Calculated properties

formula, space group, functional, phonon contribution to the Helmholtz free energy (T = 50 K) [meV per atom], phonon contribution to the Helmholtz free energy (T = 100 K) [meV per atom], phonon contribution to the Helmholtz free energy (T = 200 K) [meV per atom], phonon contribution to the Helmholtz free energy (T = 298 K) [meV per atom], phonon contribution to the Helmholtz free energy (T = 600 K) [meV per atom], phonon contribution to the Helmholtz free energy (T = 1000 K) [meV per atom]
CsFe₂S₃, "Cmcm, orthorhombic", r2SCAN+rVV10, 36, 32, 12, -17, -149, -383
La₃FeInS₇, "P6₃, hexagonal", r²SCAN, 32, 28, 8, -22, -156, -394
Ni(NO₃)₃, "Ima2, orthorhombic", r2SCAN+U, 102, 100, 89, 72, -10, -167
CmHBr₂, "P6₃/mmc, hexagonal", r2SCAN+rVV10, 62, 58, 37, 8, -119, -340
SrNi₂TeO₆, "R3, rhombohedral", r2SCAN+U, 65, 63, 54, 38, -49, -220
LiSrBi, Pnma, r2SCAN+rVV10, 27, 21, -4, -40, -192, -454
shandite-type Co₃In₂S₂, -, r²SCAN, 38, 35, 18, -9, -133, -356
TlSe-type TlS, -, r2SCAN+rVV10, 21, 12, -19, -62, -236, -526
Cd2Ru(CN)6, P-31m, r²SCAN, 100, 98, 87, 70, -18, -185
La₇Rh₃, "P6₃mc, hexagonal", r²SCAN, 12, 2, -35, -83, -276, -593
InAlP₂, "I4̄2d, tetragonal", r²SCAN, 47, 45, 31, 9, -100, -301
Y₃GaO₆, "Cmc2₁, orthorhombic", r²SCAN, 63, 61, 53, 36, -50, -222